First-principles data

NbPd4 (I4/m) by DFT-PBEsol -> cell volume V (10 atoms) 149.0 Å³
rhombohedral ZnGeN2 (R3m) by revPBE -> cell volume V (hexagonal axes, Z = 3) 146.4 Å³, volume per atom 12.20 Å³
tetragonal InRuLu2 (P4/mmm) by DFT-r2SCAN -> cell volume V (Z = 1) 86.16 Å³, volume per atom 21.54 Å³
rhombohedral BeMg3S4 (R-3m) by DFT-PBEsol -> cell volume V (hexagonal axes) 384.4 Å³, number of formula units Z 3
orthorhombic Hg4MgSeTe4 (Imm2) by GAM -> cell volume V 741.5 Å³, number of formula units Z 2, volume per atom 37.08 Å³
monoclinic MnLi2Br5 (Cm) by r²SCAN+U+rVV10 -> cell volume V 423.5 Å³, number of formula units Z 2
orthorhombic Bi2CdBa2 (Cmc2_1) by MACE-MPA-0 (machine-learned potential) -> cell volume V (Z = 4) 819.4 Å³
monoclinic Mg2Ba3As4 (C2/m) by SOGGA -> cell volume V (18 atoms) 511.0 Å³, volume per atom 28.39 Å³